r2SCAN+U gives B-vanadia a mass density of 4.23 g cm⁻³ and an energy above the convex hull of competing phases of 46 meV atom⁻¹. In the lab, V2O5 (Pmmn) shows a density of 3.357 g/cm³.